Simulation summary

Compound  Symmetry  System  Functional  Remark  Result  experiment
AlGa<sub>2</sub>CuIr<sub>2</sub>Ti<sub>3</sub>  Amm2  -  DFT (r2SCAN)  -  magnetic moment 0.0 μB/atom  -
Cs2NaInP2  Ibam  -  r²SCAN+rVV10  -  field gradient Vzz (Cs) -4.14 ×10²¹ V/m²; field gradient's asymmetry (Cs) 0.11; quadrupole coupling size (Cs) 0.343 MHz; highest NQR line (Cs) 0.073 MHz; field gradient Vzz (Na) 1.07 ×10²¹ V/m²; field gradient's asymmetry (Na) 0.23  -
Sc2CoSn2  I41/amd  -  DFT (r2SCAN)  -  colour CIELAB (L*) 76; colour CIELAB (a*) 0.00; colour CIELAB (b*) 0.00; colour CIELAB (C*) 0.00  -
InGeNbO<sub>6</sub>  P4<sub>2</sub>nm  -  DFT (r2SCAN)  -  formation energy -2.2 eV/atom  -
AuYSe<sub>2</sub>  Pc  -  DFT (r2SCAN)  -  mean Bader charge (Y) 1.93 e; mean Bader charge (Au) -0.15 e; mean Bader charge (Se) -0.89 e  -
Eu2Mg3H10  C2/m  -  r²SCAN shifted to the HSE06 gap  -  refractive index at 589 nm (at 42° from a) 2.28; refractive index at 589 nm (at 21° from c) 2.30; refractive index at 589 nm (along b) 2.32  -
AlSc<sub>4</sub>Mg<sub>3</sub>  P4/mmm  neutral Al-on-Mg antisite (14-fold site), calculated in a cell of 32 atoms  DFT (r2SCAN)  -  mean outward shift of the defect site's first shell of neighbours -0.038 Å; largest shift of a host atom 0.083 Å  -
MoNCl3  P-1  -  r²SCAN+D4  -  density 2.88 g/cm³; energy above competing phases 114 meV/atom  density = 2.93 g/cm³ (X-ray density)
cesium hydroxide  Cmc2<sub>1</sub>  -  revTPSS  -  volume 19 Å³/atom  -
Co<sub>15</sub>Mn  Pm-3m  -  SevenNet-l3i5 (machine-learned potential)  -  elastic constant C11 112.7 GPa; elastic constant C12 122.8 GPa; elastic constant C44 146.3 GPa  -
La4As2Cl3  P-3m1  -  r²SCAN+rVV10  -  permittivity at 633 nm (ε1) 1.6; permittivity at 633 nm (ε2) 1.4  -
GaSe<sub>2</sub>  P1  -  hybrid DFT (HSE06)  -  calculated band gap 1.6 eV  -
ordered LiTa<sub>0.5</sub>Nb<sub>0.5</sub>O<sub>3</sub>  R3  positive charge carriers (holes)  PBEsol on HSE06 bands + spin-orbit coupling  The conductivity mass isn't shown to be converged with the carriers' mesh of wavevectors; Along at least one direction, the mobility isn't converged  effective density of states at 300 K 13 ×10¹⁹ per cm³; modelled Seebeck coefficient at 1e18 per cm3 at 300 K 620 μV/K; modelled highest power factor at 300 K 5.8 μW/(cm K²); electronic permittivity 4.50; static permittivity 36.2; highest phonon energy 109 meV  -
BeLiP  P4/nmm  O replacing P  r²SCAN with HSE06 band edges  -  unpaired electrons (charge +1) 0.00; unpaired electrons (charge -1) 0.00; unpaired electrons (charge -2) 1  -
Cu<sub>3</sub>Ir  P-6m2  -  DFT (LDA)  doubtful  mean Fermi velocity 5.118 10⁵ m/s  -
Au<sub>2</sub>BaGeSeS<sub>3</sub>  P1  positive charge carriers (holes)  r²SCAN + spin-orbit coupling  The undoped crystal's own electrons and holes change the coefficient by 10 μV/K or more up to 10¹⁸ per cm³ at 900 K, and the second set's often at heavier doping and lower temperature too. Those values hang on the gap, and on giving electrons and holes the same relaxation time. r2SCAN usually makes a gap too narrow. HSE06 gives these bands a gap of 1.44 eV  Seebeck coefficient at 900 K (doping 1e+18 per cm³) 549 μV/K; Seebeck coefficient at 900 K (doping 1e+19 per cm³) 378 μV/K; Seebeck coefficient at 900 K (doping 1e+20 per cm³) 189 μV/K; Seebeck coefficient at 900 K (doping 1e+21 per cm³) 55 μV/K  -